crystal & space group & system & theory & thermoelectric power at 900 K and a carrier density of 1e+18 cm⁻³ [μV K⁻¹] & thermoelectric power at 900 K and a carrier density of 1e+19 cm⁻³ [μV K⁻¹] & thermoelectric power at 900 K and a carrier density of 1e+20 cm⁻³ [μV K⁻¹] & thermoelectric power at 900 K and a carrier density of 1e+21 cm⁻³ [μV K⁻¹] \\
\hline
rubidium lutetium selenide RbLuSe$_{2}$ & R$\bar{3}$m, no. 166 & p-type conduction & HSE06+SOC & 603 & 406 & 220 & 89 \\